DFT results

r2SCAN meta-GGA run on orthorhombic ordered Hf0.1875Zr0.8125 [Amm2] finished: Drude plasma energy ħΩ_p = 3.75 eV, root-mean-square Fermi velocity = 4.21 ×10⁵ m/s, ρλ = 15.8 ×10⁻¹⁶ Ω m², smallest principal plasma frequency = 3.61 eV, maximum Drude plasma frequency = 3.88 eV, product of resistivity and electron mean free path along the most favourable axis = 13.2 ×10⁻¹⁶ Ω m²
r2SCAN meta-GGA run on BaSrZnIn [F-43m] finished: Drude plasma energy ħΩ_p = 4.22 eV, root-mean-square Fermi velocity = 5.00 ×10⁵ m/s, ρλ = 16.0 ×10⁻¹⁶ Ω m²
r2SCAN meta-GGA run on tetragonal B4 C3 Ni4 Sc3 [I4/mmm] finished: Drude plasma energy ħΩ_p = 2.81 eV, root-mean-square Fermi velocity = 3.98 ×10⁵ m/s, ρλ = 25.6 ×10⁻¹⁶ Ω m², smallest principal plasma frequency = 2.44 eV, maximum Drude plasma frequency = 2.98 eV, product of resistivity and electron mean free path along the most favourable axis = 22.7 ×10⁻¹⁶ Ω m²
r2SCAN meta-GGA run on orthorhombic Au2 Cr1 Pd3 [Cmmm] finished: Drude plasma energy ħΩ_p = 3.95 eV, root-mean-square Fermi velocity = 3.26 ×10⁵ m/s, ρλ = 12.8 ×10⁻¹⁶ Ω m², smallest principal plasma frequency = 3.60 eV, maximum Drude plasma frequency = 4.44 eV, product of resistivity and electron mean free path along the most favourable axis = 10.6 ×10⁻¹⁶ Ω m²